DFT results

C6H12CaCoO12 (C2/c) by r2SCAN+U+rVV10 → net spin moment 0.00 Bohr magnetons per atom
YNiNbO₅ (No. 12) by r2SCAN+U → net spin moment 0.00 Bohr magnetons per atom
Cd₃BeSe₄ (No. 215) by r2SCAN+rVV10 → net spin moment 0.00 Bohr magnetons per atom
HfMnRu2 (P4/mmm), on the lattice of NbMnRu2 by DFT-r2SCAN → net spin moment 0.85 Bohr magnetons per atom
CaFe₄Sn₆ (No. 121) by DFT-r2SCAN → net spin moment 0.00 Bohr magnetons per atom
CuAl2-type Mn₂B by B3LYP → net spin moment 2.22 Bohr magnetons per atom
Tb₄C₂N (No. 12) by DFT-r2SCAN (remark: 4f moments left out; the magnetic order is undecided) → net spin moment 0.14 Bohr magnetons per atom
C9H12Br2CuN4O3 (P-1) by r2SCAN+rVV10 → net spin moment 0.00 Bohr magnetons per atom
Os₂Ge₃ (No. 60) by DFT-r2SCAN → net spin moment 0.00 Bohr magnetons per atom
BiRh₃S₆ (No. 148) by r2SCAN+rVV10 → net spin moment 0.00 Bohr magnetons per atom
Pu₂SeF₄ (No. 166) by r2SCAN+U → net spin moment 0.00 Bohr magnetons per atom
MnPd₄Zn₃ (No. 47) by DFT-r2SCAN → net spin moment 0.59 Bohr magnetons per atom
Fe₃Mn₂PdNi₆ (No. 25) by HSE12s (remark: doubtful: the cell isn't fully relaxed) → net spin moment 2.07 Bohr magnetons per atom
NaCl-type TmSb by TM → net spin moment 0.82 Bohr magnetons per atom
Fe₅Sn (No. 65) by DFT-r2SCAN → net spin moment 2.18 Bohr magnetons per atom
BaSr3Sc2Ga2O10 (P1) by DFT-r2SCAN → net spin moment 0.00 Bohr magnetons per atom